First-principles data

## CdSiP2 (I-42d), (110) surface
the study of adsorption in HSE06 (starting from r²SCAN+rVV10's structures) results
O adsorption energy (HSE06): 0.33 eV
S adsorption energy (HSE06): -0.06 eV
oxygen adsorption energy minus sulfur adsorption energy with the HSE06 hybrid functional: 0.38 eV